Computed values

We ran r2SCAN+rVV10 and r2SCAN on LaMg₃Bi₃ (R-3, rhombohedral) and found that its electron Frohlich coupling is 0.652, its electron polaron binding is 13 meV, its hole Frohlich coupling is 0.572, its hole polaron binding is 11 meV, its hole polaron mass is 0.44 m_e and its mean longitudinal polar phonon is 20 meV.

We ran r²SCAN on HoMoO₄F (P2₁/c, monoclinic) and found that its electron Frohlich coupling is 6.32, its hole Frohlich coupling is 5.47 and its mean longitudinal polar phonon is 54 meV.

When Sr₃Ga₃Ge₂TaO₁₄ (P321, trigonal) is calculated with r²SCAN, the electron Frohlich coupling is 2.59, the electron polaron binding is 141 meV, the electron polaron mass is 0.78 m_e and the mean longitudinal polar phonon is 52 meV.

We ran r²SCAN on Ag2ZnSiSe4 (I-4) and found that its electron Frohlich coupling is 0.359, its electron polaron binding is 9.2 meV, its electron polaron mass is 0.15 m_e and its mean longitudinal polar phonon is 25 meV.

When BaLa2ZnO5 (I4/mcm) is calculated with r²SCAN, the electron Frohlich coupling is 3.05, the electron polaron binding is 176 meV, the electron polaron mass is 1.9 m_e, the hole Frohlich coupling is 3.51, the hole polaron binding is 205 meV and the hole polaron mass is 3.2 m_e.

When Cd(OH)Cl (P63mc) is calculated with r2SCAN+rVV10 and r2SCAN, the electron Frohlich coupling is 1.89, the electron polaron binding is 69 meV, the electron polaron mass is 0.46 m_e, the hole Frohlich coupling is 5.99 and the mean longitudinal polar phonon is 35 meV.

We ran r2SCAN+rVV10 and r2SCAN on CIPS (CuInP₂S₆) and found that its electron Frohlich coupling is 0.782, its electron polaron binding is 19 meV, its electron polaron mass is 0.38 m_e and its mean longitudinal polar phonon is 25 meV.

When MgScON (P4/mmm, tetragonal) is calculated with r²SCAN, the electron Frohlich coupling is 1.02, the electron polaron binding is 89 meV, the electron polaron mass is 0.38 m_e, the hole Frohlich coupling is 1.14, the hole polaron binding is 99 meV and the hole polaron mass is 0.51 m_e.

We ran r²SCAN on ZrNiGe half-Heusler and found that its electron Frohlich coupling is 0.208, its electron polaron binding is 7.2 meV, its electron polaron mass is 0.75 m_e, its hole Frohlich coupling is 0.228, its hole polaron binding is 7.9 meV and its hole polaron mass is 0.96 m_e.

When Ca₃Ga₂Ge₃O₁₂ garnet is calculated with r²SCAN, the electron Frohlich coupling is 1.54, the electron polaron binding is 114 meV, the electron polaron mass is 0.47 m_e, the hole Frohlich coupling is 4.90, the hole polaron binding is 379 meV and the hole polaron mass is 14 m_e.

We ran r²SCAN on Sr2InGaS5 (Cmc21) and found that its electron Frohlich coupling is 1.99, its electron polaron binding is 58 meV, its electron polaron mass is 0.71 m_e, its hole Frohlich coupling is 3.06, its hole polaron binding is 91 meV and its hole polaron mass is 2.8 m_e.

When Sr₃Te₂S (P-3m1, trigonal) is calculated with r2SCAN+rVV10 and r2SCAN, the electron Frohlich coupling is 1.52, the electron polaron binding is 39 meV, the electron polaron mass is 0.51 m_e, the hole Frohlich coupling is 1.80, the hole polaron binding is 47 meV and the hole polaron mass is 0.88 m_e.

We ran r2SCAN+rVV10 and r2SCAN on Ba₃SbP (P2₁/c, monoclinic) and found that its electron Frohlich coupling is 1.72, its electron polaron binding is 38 meV, its electron polaron mass is 1.5 m_e and its mean longitudinal polar phonon is 21 meV.

We ran r²SCAN on ZnPdTeO₆ (P-31c, trigonal) and found that its electron Frohlich coupling is 1.92, its electron polaron binding is 94 meV, its electron polaron mass is 1.7 m_e, its hole Frohlich coupling is 3.46, its hole polaron binding is 181 meV and its mean longitudinal polar phonon is 48 meV.

We ran r²SCAN on Ca₅Ga₆O₁₄ (Cmc2₁, orthorhombic) and found that its electron Frohlich coupling is 2.14, its electron polaron binding is 126 meV, its electron polaron mass is 0.60 m_e and its mean longitudinal polar phonon is 57 meV.

When 4H-ZnSe is calculated with r²SCAN, the electron Frohlich coupling is 0.380, the electron polaron binding is 12 meV, the electron polaron mass is 0.14 m_e, the hole Frohlich coupling is 0.879, the hole polaron binding is 27 meV and the hole polaron mass is 1.0 m_e.